Calculated properties

- CoRh5Ga4 (P4/mmm): DFT (r2SCAN) mean Bader charge (Co) 0.48 e, mean Bader charge (Rh) -0.64 e, mean Bader charge (Ga) 0.68 e
- Ba₂Ag₃Al (Fmmm): DFT (r2SCAN) mean Bader charge (Ba) 1.25 e, mean Bader charge (Ag) -0.91 e, mean Bader charge (Al) 0.22 e
- Sr₂ZnGe₃ (Fmmm): DFT (r2SCAN) mean Bader charge (Sr) 1.36 e, mean Bader charge (Zn) -0.18 e, mean Bader charge (Ge) -0.85 e
- SrSnSe₂ (Pmn2₁): r²SCAN+rVV10 mean Bader charge (Sr) 1.50 e, mean Bader charge (Sn) 0.91 e, mean Bader charge (Se) -1.20 e
- Sc₆Zn₃Ga (P2₁/m): DFT (r2SCAN) mean Bader charge (Sc) 1.29 e, mean Bader charge (Zn) -1.82 e, mean Bader charge (Ga) -2.29 e
- Ag₆SF₅ (C2/m): DFT (r2SCAN) mean Bader charge (Ag) 0.72 e, mean Bader charge (S) -0.57 e, mean Bader charge (F) -0.75 e
- ThNi (Pnma): DFT (r2SCAN) mean Bader charge (Th) 1.23 e, mean Bader charge (Ni) -1.23 e
- Tl₂VCl₅F (I4mm): r²SCAN+U+rVV10 mean Bader charge (Tl) 0.80 e, mean Bader charge (V) 2.04 e, mean Bader charge (Cl) -0.60 e, mean Bader charge (F) -0.62 e
- MnPd₇Au₄ (P-1): DFT (r2SCAN) mean Bader charge (Mn) 1.01 e, mean Bader charge (Pd) -0.06 e, mean Bader charge (Au) -0.14 e
- C₃H₅N₉ (P-1): r²SCAN+rVV10 mean Bader charge (C) 1.05 e, mean Bader charge (H) 0.37 e, mean Bader charge (N) -0.56 e
- Y2BiNpO8 (Cmmm): DFT (r2SCAN) mean Bader charge (Y) 2.28 e, mean Bader charge (Bi) 2.23 e, mean Bader charge (Np) 2.83 e, mean Bader charge (O) -1.20 e
- Fe₂NiP (I-4): DFT (r2SCAN) mean Bader charge (Fe) 0.32 e, mean Bader charge (Ni) 0.11 e, mean Bader charge (P) -0.76 e